| formula | symmetry | system | theory | remark | result |
|---|---|---|---|---|---|
| Sr2ScGaS5 | Cmc21 | Li on Sr's site, site 4a at 0 0.12 0 | HSE | - | transition level (+/−) above Ev 0.77 eV; transition level (+/−) below Ec 2.16 eV |
| Ni5AlAs | P4/mmm, no. 123 | - | r²SCAN | - | ΔHf -0.37 eV atom⁻¹ |
| BeSnN2 | Pna21 | - | r²SCAN | signs depend on the cell's orientation | second-harmonic generation coefficient d32 2.94 pm/V; second-harmonic generation coefficient d31 -1.61 pm/V; second-harmonic generation coefficient d33 -0.19 pm/V |
| cubic InAs | F-43m, no. 216 | In_As, in the growth that favours it most | r2SCAN+rVV10 with HSE06 band edges | - | formation energy (charge +2, Fermi level at VBM) 1.40 eV; formation energy (charge +1, Fermi level at VBM) 1.45 eV; formation energy (charge 0, Fermi level at VBM) 1.79 eV; formation energy (charge -1, Fermi level at VBM) 2.44 eV; formation energy (charge -2, Fermi level at VBM) 3.61 eV |
| ordered ZnTe0.8Se0.2 | P3m1, no. 156 | - | r2SCAN shifted to the HSE06 gap + spin-orbit coupling | - | RI at 589 nm (polarization ⊥ c) 2.88; index of refraction along c at a wavelength of 589 nm 2.93 |
| K3Tm(PO4)2 | P21/m, no. 11 | - | r²SCAN | - | vib. free energy (50 K) 76 meV/atom; vib. free energy (100 K) 74 meV/atom; vib. free energy (200 K) 63 meV/atom; vib. free energy (298 K) 45 meV/atom; vib. free energy (600 K) -46 meV/atom; vib. free energy (1000 K) -219 meV/atom |
| Sc3Ni2Zn | P4/mmm, no. 123 | +2.4% biaxial strain in the (100) plane, other dimensions held | BLYP | - | density of states N(E) averaged over approximately EF ± 0.2 eV 0.769 states/eV per atom; E_strained − E_unstrained 12.60 meV/atom; ⟨σ∥⟩ (tension positive) 4.528 GPa |
| Cd4TeSe3 | P-43m | electrons | HSE06 + spin-orbit coupling | - | thermoelectric power (TEP) at 300 K with doping of 1e+18 per cubic centimetre -213 μV K⁻¹; thermoelectric power (TEP) at 300 K with doping of 1e+19 per cubic centimetre -71 μV K⁻¹ |
| CuP15 | P-1 | (001) surface, ending in P over 2 P, from the bulk band edges | HSE | - | E_vac − E_VBM 5.60 eV |
| 4H-SiC covered by a-Ho0.9Zr0.1O1.55 | - | - | r2SCAN with hybrid band edges | a learned potential made the glass; 4f levels left out | valence band discontinuity (barrier for holes from the semiconductor into the insulator) 2.559 eV |
| Sb4SiTe7 | P-3m1, no. 164 | - | r2SCAN+rVV10 shifted to the HSE06 gap | - | static refractive index n(0) 6.61; high-frequency relative permittivity 43.7; n at 589 nm 4.26; birefringence in the long-wavelength limit 0.628; birefringence (λ = 589 nm) 0.923; photon energy at which the direct absorption coefficient reaches 1 μm⁻¹ 0.53 eV |
| SrRu2Al2B | P4/mmm, no. 123 | - | r²SCAN | - | maximum ρλ over the transport axes 19.2 ×10⁻¹⁶ Ω m² |
| ordered BeZn0.75Cd0.25Se2 | P1, no. 1 | - | r²SCAN | - | total (electronic + ionic) dielectric constant 8.8 |
| B-type Sc2O3 | C2/m | electrons | HSE06 + spin-orbit coupling | - | thermoelectric power (TEP) at 900 K with doping of 1e+18 per cubic centimetre -741 μV K⁻¹; thermoelectric power (TEP) at 900 K with doping of 1e+19 per cubic centimetre -542 μV K⁻¹; thermoelectric power (TEP) at 900 K with doping of 1e+20 per cubic centimetre -347 μV K⁻¹; thermoelectric power (TEP) at 900 K with doping of 1e+21 per cubic centimetre -167 μV K⁻¹ |
| CdIn2GeAs4 | I-42m | C on As's site, in the growth that favours it most | r2SCAN+rVV10 with HSE06 band edges | - | formation energy (charge 0, Fermi level at VBM) 3.07 eV; formation energy (charge -1, Fermi level at VBM) 3.09 eV |
| zircon-type YbVO4 | - | (1 0 0) surface, 10.5 Å film | r²SCAN | - | largest local magnetic moment (spin contribution) 0.952 μ_B |
| MgZr3PdPt2In2 | Amm2 | - | r²SCAN | - | orbital-resolved DOS at EF for Zr 4d (eV⁻¹ per Zr atom) 0.68; orbital-resolved DOS at EF for Pd 4d (eV⁻¹ per Pd atom) 0.12; orbital-resolved DOS at EF for Pt 5d (eV⁻¹ per Pt atom) 0.15; orbital-resolved DOS at EF for In 5s (eV⁻¹ per In atom) 0.024; orbital-resolved DOS at EF for In 5p (eV⁻¹ per In atom) 0.30 |
| AgC3O4N | Pbca, no. 61 | - | r2SCAN shifted to the HSE06 gap | - | computed absorption onset relative to the band gap 0.12 eV; photon energy at which the direct absorption coefficient reaches 10 μm⁻¹ 3.07 eV; direct-transition absorption coefficient α(589 nm) 0.00 per μm; ideal PCE at 0.5 μm absorber thickness (direct transitions only) 10.8 % |
| ordered MgAcGeI0.25Br0.75 | Pm, no. 6 | - | rev-vdW-DF2 | - | density 5.487 g/cc; mean NN distance 2.984 Å; a-axis lattice constant 7.895 Å; b 4.560 Å; lattice parameter c 14.22 Å; conventional unit cell angle β 100.7 ° |
| C3H7KN8O4 | P-1, no. 2 | - | r2SCAN + spin-orbit coupling | - | spin-orbit-induced spin splitting in the valence band 0.00 meV; spin-splitting parameter α of the valence band 0.00 eV Å; conduction-band spin splitting 0.00 meV; conduction band spin splitting parameter αc 0.00 eV Å |
| Rb2LiSb | Cmcm, no. 63 | - | r2SCAN+rVV10 | - | bulk modulus B0 15 GPa |
| Sn2PbSi | P-6m2, no. 187 | - | HSEsol | - | lowest q = 0 optical phonon frequency ν_opt (minus sign if imaginary) 21.70 1/cm |
| NaOsAsO6 | C2 | - | r²SCAN | - | abs(m_spin) on Os (SOC) 0.68 μ_B |
| Pd9Al2Sn | P4/mmm, no. 123 | - | r²SCAN | - | real part of the dielectric constant at a wavelength of 633 nm -4.0; imaginary permittivity ε″ at 633 nm 32 |
| Sr4PtTi3O12 | P4/m | - | r2SCAN + spin-orbit coupling | The undoped crystal's own electrons and holes change the coefficient by 10 μV/K or more up to 10¹⁸ per cm³ at 900 K, and the second set's often at heavier doping and lower temperature too. Those values hang on the gap, and on giving electrons and holes the same relaxation time. r2SCAN usually makes a gap too narrow. HSE06 gives these bands a gap of 2.66 eV | intrinsic σ/τ at 900 K 0.0020 ×10¹⁸ per Ω m s |
| foordite SnNb2O6 | - | Sn_i | r2SCAN with HSE06 band edges | further charges may be stable | transition level (4+/2+) above Ev 1.50 eV; transition level (4+/2+) below Ec 1.01 eV |
| MoB/Ga2AsP(001) stack | - | - | r2SCAN with HSE06 band edges | this method failed its lab check | barrier height ΦBn 1.10 eV; barrier height ΦBp 0.70 eV |
| perovskite LiNiH3 | - | - | GGA-PBEsol | - | density 3.45 g/cc; energy relative to competing phases -19 meV/atom; DOS(EF) 0.14 per eV per atom |
| NaAl(PO4)F | C2/c, no. 15 | p-type carriers | r2SCAN + spin-orbit coupling | - | thermoelectric power (TEP) at 300 K with doping of 1e+18 per cubic centimetre 672 μV K⁻¹; thermoelectric power (TEP) at 300 K with doping of 1e+19 per cubic centimetre 474 μV K⁻¹; thermoelectric power (TEP) at 300 K with doping of 1e+20 per cubic centimetre 282 μV K⁻¹; thermoelectric power (TEP) at 300 K with doping of 1e+21 per cubic centimetre 124 μV K⁻¹ |
| ordered Zr0.5Ti0.5Ni3 | Cmmm, no. 65 | - | HSE | - | ΔHf -0.35 eV atom⁻¹ |
| Na2U(PO4)2 | P-3, no. 147 | - | r2SCAN+U | - | magnetic polarization J 0.12 T |
| Ta3AlC2 | P63/mmc, no. 194 | at 4 GPa | LDA | - | density of states N(E) averaged over approximately EF ± 0.4 eV 0.188 states/eV per atom |